Calculations on monoclinic VLaO$_{4}$ in P2$_{1}$/c, No. 14 (temperature: 300) with r2SCAN yield a lattice contribution to the thermal conductivity at room temperature, maximized over direction (Boltzmann equation, r2SCAN functional) of 2.55 W/(m K), a mean κ$_{lat}$ at room temperature with no phonon–isotope scattering (r2SCAN phonon BTE) of 2.21 W/(m K), a four-phonon contribution to the total scattering rate of heat-carrying phonons at room temperature (BTE, r2SCAN) of 8.2 %, a phonon mean free path at which the normalized cumulative κ$_{L}$ reaches 0.5 (BTE with r2SCAN, T = 300 K) of 10.4 nm, a lattice thermal conductivity along the a axis at room temperature from the Boltzmann transport equation with r2SCAN of 1.95 W/(m K) and a κ$_{ph}$(300 K) parallel to b from the Peierls–Boltzmann equation at the r²SCAN level of 2.13 W/(m K). With r2SCAN, we obtain for trigonal Sc$_{2}$YN$_{3}$ in P$\bar{3}$m1, No. 164 (temperature: 300, grain: 1) a lattice contribution to the thermal conductivity at room temperature, maximized over direction (Boltzmann equation, r2SCAN functional) of 16.39 W/(m K), a mean κ$_{lat}$ at room temperature with no phonon–isotope scattering (r2SCAN phonon BTE) of 15.89 W/(m K), a four-phonon contribution to the total scattering rate of heat-carrying phonons at room temperature (BTE, r2SCAN) of 5.5 %, a phonon mean free path at which the normalized cumulative κ$_{L}$ reaches 0.5 (BTE with r2SCAN, T = 300 K) of 39.6 nm, a lattice thermal conductivity along the a axis at room temperature from the Boltzmann transport equation with r2SCAN of 16.39 W/(m K) and a κ$_{ph}$(300 K) parallel to b from the Peierls–Boltzmann equation at the r²SCAN level of 16.39 W/(m K). Calculations on rock-salt ScN with r2SCAN yield a lattice contribution to the thermal conductivity at room temperature, maximized over direction (Boltzmann equation, r2SCAN functional) of 39.38 W/(m K) and an increase in κ$_{L}$ from natural abundance to isotopically pure at room temperature in r2SCAN of 0.04 %. Calculations on rhombohedral MgCN$_{2}$ in R$\bar{3}$m, No. 166 (temperature: 300) with r2SCAN yield a lattice contribution to the thermal conductivity at room temperature, maximized over direction (Boltzmann equation, r2SCAN functional) of 28.25 W/(m K), a mean κ$_{lat}$ at room temperature with no phonon–isotope scattering (r2SCAN phonon BTE) of 25.78 W/(m K), a four-phonon contribution to the total scattering rate of heat-carrying phonons at room temperature (BTE, r2SCAN) of 26.2 %, a phonon mean free path at which the normalized cumulative κ$_{L}$ reaches 0.5 (BTE with r2SCAN, T = 300 K) of 21.6 nm, a lattice thermal conductivity along the a axis at room temperature from the Boltzmann transport equation with r2SCAN of 23.19 W/(m K) and a κ$_{ph}$(300 K) parallel to b from the Peierls–Boltzmann equation at the r²SCAN level of 23.19 W/(m K). With r2SCAN, we obtain for hexagonal ZnKSb in P6$_{3}$/mmc, No. 194 a lattice contribution to the thermal conductivity at room temperature, maximized over direction (Boltzmann equation, r2SCAN functional) of 3.87 W/(m K). Calculations on rock-salt MgSe in Fm$\bar{3}$m, No. 225 with r2SCAN+rVV10 yield a lattice contribution to the thermal conductivity at room temperature, maximized over direction (Boltzmann equation, r2SCAN functional) of 12.15 W/(m K). Calculations on GdZr2Ni2RuSb3 in P3m1 (temperature: 300) with r2SCAN (remark: without scattering by spins) yield a lattice contribution to the thermal conductivity at room temperature, maximized over direction (Boltzmann equation, r2SCAN functional) of 7.11 W/(m K), a mean κ$_{lat}$ at room temperature with no phonon–isotope scattering (r2SCAN phonon BTE) of 6.91 W/(m K), a lattice thermal conductivity along the a axis at room temperature from the Boltzmann transport equation with r2SCAN of 7.11 W/(m K), a κ$_{ph}$(300 K) parallel to b from the Peierls–Boltzmann equation at the r²SCAN level of 7.11 W/(m K) and a lattice thermal conductivity along the c axis at room temperature (BTE, r2SCAN) of 6.03 W/(m K). With r2SCAN, we obtain for cubic Ru$_{4}$ThSb$_{12}$ in Im$\bar{3}$, No. 204 (temperature: 300) a lattice contribution to the thermal conductivity at room temperature, maximized over direction (Boltzmann equation, r2SCAN functional) of 1.07 W/(m K), a mean κ$_{lat}$ at room temperature with no phonon–isotope scattering (r2SCAN phonon BTE) of 1.17 W/(m K), a four-phonon contribution to the total scattering rate of heat-carrying phonons at room temperature (BTE, r2SCAN) of 14.0 %, a phonon mean free path at which the normalized cumulative κ$_{L}$ reaches 0.5 (BTE with r2SCAN, T = 300 K) of 3.6 nm, a lattice thermal conductivity along the a axis at room temperature from the Boltzmann transport equation with r2SCAN of 1.07 W/(m K) and a κ$_{ph}$(300 K) parallel to b from the Peierls–Boltzmann equation at the r²SCAN level of 1.07 W/(m K). Calculations on SnNb2O6 in C2/c with r2SCAN yield a lattice contribution to the thermal conductivity at room temperature, maximized over direction (Boltzmann equation, r2SCAN functional) of 3.18 W/(m K). Calculations on chalcopyrite SnMgAs$_{2}$ with r2SCAN yield a lattice contribution to the thermal conductivity at room temperature, maximized over direction (Boltzmann equation, r2SCAN functional) of 14.39 W/(m K). With r2SCAN, we obtain for triclinic Ga$_{4}$Sc$_{4}$O$_{11}$ in P1, No. 1 a lattice contribution to the thermal conductivity at room temperature, maximized over direction (Boltzmann equation, r2SCAN functional) of 3.11 W/(m K). Calculations on ZrCuSiAs-type ZnLaAsO with r2SCAN yield a lattice contribution to the thermal conductivity at room temperature, maximized over direction (Boltzmann equation, r2SCAN functional) of 7.61 W/(m K) and an increase in κ$_{L}$ from natural abundance to isotopically pure at room temperature in r2SCAN of 0.73 %.